Simulation summary

formula	symmetry	system	method	remark	result
HfTiAs2	P-3m1	-	r2SCAN meta-GGA	-	5d-projected electron count per Hf site in the occupied bands 3.1; 3d-projected electron count per Ti site in the occupied bands 2.9; E_F-referenced center of mass of the occupied Ti 3d partial DOS -2.43 eV; 4s-projected electron count per As site in the occupied bands 1.5; E_F-referenced center of mass of the occupied As 4s partial DOS -11.75 eV; 4p-projected electron count per As site in the occupied bands 3.8
Mg5TeSe4	Immm	-	WC	-	computed energy band gap 0.92 eV
Ta2WS6	C2/m, monoclinic	-	r2SCAN+rVV10	-	interband ε_2 averaged over 800–2500 nm 6.4
Ca (111) (Fm-3m) deposited on ScAl3C3 (0001) (P6_3/mmc)	-	-	r2SCAN+rVV10	-	smallest cross-interface atomic separation 2.59 angstrom; dipole-induced potential shift at the interface 1.92 eV
TaON	C2/m	Co on Ta's site, site 4i at 0.19 0 0.8	r2SCAN with HSE06 band edges	-	FWHM at 300 K of the luminescence from electron capture by a centre of charge -1 0.51 eV
BaAgAuGeS4	C2, monoclinic	-	r2SCAN+rVV10 and r2SCAN	-	largest thickness-shear coupling k² 5.2 %; max. e31,f (clamped film) 0.36 C/m2; largest energy harvesting figure of merit e_31,f²/ε 1.2 GPa
FePt5Ga2	Cmmm, orthorhombic	-	r2SCAN meta-GGA	-	mean atoms-in-molecules (AIM) charge on Fe 0.90 e; mean atoms-in-molecules (AIM) charge on Pt -0.54 e; mean atoms-in-molecules (AIM) charge on Ga 0.91 e
Nb2O2(SO4)3	Pna2_1, orthorhombic	interstitial hydrogen atom, under the most favorable growth conditions for the defect	r2SCAN with HSE06 band edges	-	formation energy E_f of the defect with charge +1 for a Fermi level at the top of the valence band -2.74 eV; formation energy E_f of the defect with charge 0 for a Fermi level at the top of the valence band 0.96 eV; formation energy E_f of the defect with charge -1 for a Fermi level at the top of the valence band 5.53 eV
Sc3NiIr	Pmmn, orthorhombic	-	r2SCAN meta-GGA	-	density of electronic states at ε_F 0.95 per eV per atom
ZrMnPd14	P4/mmm, tetragonal	-	r2SCAN meta-GGA	-	Mn–Pd nearest-neighbor distance 2.77 angstrom; NN Pd–Pd separation 2.77 angstrom; Zr–Pd nearest-neighbor distance 2.77 angstrom
A15 V3Pt	Pm-3n	V 2p core level, reference: vanadium, in space group 229	r2SCAN meta-GGA	-	binding energy relative to the Fermi level 512.58 eV; core-level shift 0.48 eV; core-level shift in the initial-state approximation 0.52 eV; relaxation contribution to the binding energy shift -0.04 eV
TlPrP2S7	P2_1/c, monoclinic	-	HSE06 hybrid DFT	4f levels left out	computed lowest direct bandgap 3.38 eV; computed band gap in the presence of spin-orbit coupling 3.34 eV; computed minimum vertical band gap in the presence of SOC 3.35 eV